Calculated properties

melt-quenched amorphous Si–Ta–Sc–O–N (21.1 at.% Si, 8.2 at.% Ta, 6.4 at.% Sc, 48.2 at.% O and 16.1 at.% N)
functional: r²SCAN
remark: a learned potential made the glass
formation energy per atom: -2.510 eV per atom

rhombohedral yttrium zirconium arsenide YZrAs2 (space group R-3m), with the lattice vectors of YZrP2
functional: HSE
lowest optical phonon frequency at Γ (imaginary shown as negative): 165.1 cm^-1

orthorhombic MgB2C2 (space group Cmce), native magnesium interstitial
functional: r²SCAN with HSE06 band edges
remark: further charges may be stable
E(+/2+) - E_VBM: 1.55 eV
E_CBM - E(+/2+): 0.34 eV

tetragonal intermetallic MnCuAl2 (space group P4/mmm)
functional: r²SCAN
saturation magnetisation μ_0M_s: 0.62 T
spin polarisation P(EF): -24 %